K3 Na1 O6 Pu2 (C2/c, No. 15) by r2SCAN+U => volume of the conventional unit cell 789.1 Å³, number of atoms in the cell 48, volume per atom 16.44 Å³
Al1 Co2 Ga3 Rh2 (Pn-3m, No. 224) by r2SCAN => volume of the conventional unit cell (16 atoms) 203.4 Å³
Cr1 Pr1 V3 (Pbcm, No. 57) by PBE => volume of the conventional unit cell (Z = 4) 368.4 Å³
BaRh2GaP (Fmm2) by PBEsol => volume of the conventional unit cell (20 atoms) 396.8 Å³